{"compound": "orthorhombic FeOTe", "space_group": "Pmma, No. 51", "method": "r2SCAN+rVV10", "states at the Fermi level per eV per atom of its element (Fe 3d)": 1.32, "states at the Fermi level per eV per atom of its element (O 2p)": 0.093, "states at the Fermi level per eV per atom of its element (Te 5s)": 0.023, "states at the Fermi level per eV per atom of its element (Te 5p)": 0.22}